La$_{4}$Cu$_{4}$O$_{4}$SeS$_{3}$ in P4mm was studied in r²SCAN (remark: signs depend on the cell's orientation), where its ionic contribution to the Pockels coefficient r$_{33}$ equals 0.37 pm/V, its ionic contribution to the Pockels coefficient r$_{51}$ equals 0.30 pm/V and its ionic contribution to the Pockels coefficient r$_{13}$ equals -0.05 pm/V.
Ba$_{2}$SnOF$_{6}$ in Cc was studied in r²SCAN (remark: signs depend on the cell's orientation), where its ionic contribution to the Pockels coefficient r$_{31}$ equals 0.74 pm/V, its ionic contribution to the Pockels coefficient r$_{62}$ equals -0.52 pm/V, its ionic contribution to the Pockels coefficient r$_{21}$ equals -0.43 pm/V, its ionic contribution to the Pockels coefficient r$_{23}$ equals 0.34 pm/V, its ionic contribution to the Pockels coefficient r$_{33}$ equals 0.41 pm/V and its ionic contribution to the Pockels coefficient r$_{51}$ equals -0.34 pm/V.
the Nb-Pt-Ga compound NbPtGa in F$\bar{4}$3m was studied in r²SCAN (remark: signs depend on the cell's orientation), where its ionic contribution to the Pockels coefficient r$_{41}$ equals -0.60 pm/V.
Within r²SCAN and r²SCAN+rVV10, AgAlP$_{2}$S$_{6}$ in C2 (remark: signs depend on the cell's orientation) is found to have an ionic contribution to the Pockels coefficient r$_{61}$ of 0.18 pm/V, an ionic contribution to the Pockels coefficient r$_{12}$ of 0.16 pm/V, an ionic contribution to the Pockels coefficient r$_{22}$ of -0.13 pm/V, an ionic contribution to the Pockels coefficient r$_{32}$ of 0.39 pm/V, an ionic contribution to the Pockels coefficient r$_{43}$ of 0.03 pm/V and an ionic contribution to the Pockels coefficient r$_{52}$ of 0.01 pm/V.
Sr$_{2}$ZnSbAs in Cmc2$_{1}$ was studied in r²SCAN and r²SCAN+rVV10 (remark: signs depend on the cell's orientation), where its ionic contribution to the Pockels coefficient r$_{51}$ equals -0.25 pm/V, its ionic contribution to the Pockels coefficient r$_{23}$ equals -1.13 pm/V, its ionic contribution to the Pockels coefficient r$_{13}$ equals 0.21 pm/V, its ionic contribution to the Pockels coefficient r$_{33}$ equals -0.39 pm/V and its ionic contribution to the Pockels coefficient r$_{42}$ equals 0.02 pm/V.
Within r²SCAN, bismuth copper platinum sulfide (BiCuPtS$_{3}$) in P2$_{1}$2$_{1}$2$_{1}$ (remark: signs depend on the cell's orientation) is found to have an ionic contribution to the Pockels coefficient r$_{63}$ of 2.17 pm/V, an ionic contribution to the Pockels coefficient r$_{52}$ of 1.00 pm/V and an ionic contribution to the Pockels coefficient r$_{41}$ of 0.29 pm/V.